DFT results

formula	symmetry	theory	result
rhombohedral KN3	R-3m, No. 166	LDA	conventional cell volume (hexagonal axes, 12 atoms) 219.8 Å³; volume per atom 18.32 Å³
monoclinic BaW4B4	C2/m, No. 12	r2SCAN	unit cell volume 608.8 Å³; number of atoms in the cell 36; volume per atom 16.91 Å³
Nb2SeS3Br4	Cm	PBE+D3(BJ)	cell volume 482.1 Å³; number of formula units Z 2
orthorhombic Co4PdNi	Amm2, No. 38	PET-OMat-S (machine-learned potential)	unit-cell volume (Z = 2) 140.0 Å³
orthorhombic Ba2IrO3	Immm, No. 71	SevenNet-0 (machine-learned potential)	cell volume (Z = 2) 218.5 Å³
orthorhombic ScTi2Pb	Cmcm, No. 63	r2SCAN	cell volume 336.3 Å³; number of atoms in the cell 16
Cs2Li2TiTe4	C222	PBEsol	unit cell volume 632.8 Å³; number of formula units Z 2; volume per atom 35.15 Å³
trigonal WSSe	P-3m1, No. 164	LDA	unit-cell volume (6 atoms) 109.5 Å³; volume per atom 18.25 Å³
tetragonal MgCd3O4	P-4m2, No. 115	PBEsol	unit cell volume 119.5 Å³; number of formula units Z 1; volume per atom 14.94 Å³
triclinic SrCaIn2Al2TeSe7	P1, No. 1	r2SCAN	cell volume (14 atoms) 405.3 Å³
tetragonal Ca2Ni7ZnP3	I-4m2, No. 119	r2SCAN	volume of the unit cell (Z = 2) 355.7 Å³
rhombohedral Cr2SbAsO6	R3, No. 146	r²SCAN+rVV10	unit-cell volume (hexagonal axes, Z = 3) 407.7 Å³
tetragonal SrLaZr2O6	I-42m, No. 121	r²SCAN+rVV10	conventional cell volume 276.8 Å³; number of atoms in the cell 20
orthorhombic AgTaS3	Cmcm, No. 63	r2SCAN	volume of the conventional unit cell 372.6 Å³; number of atoms in the cell 20
SrLaGaO4	I4mm	RPBE	cell volume 199.0 Å³; number of atoms in the cell 14
monoclinic Tl2U3MoO12	C2/m, No. 12	r²SCAN+U	unit cell volume (Z = 2) 665.6 Å³; volume per atom 18.49 Å³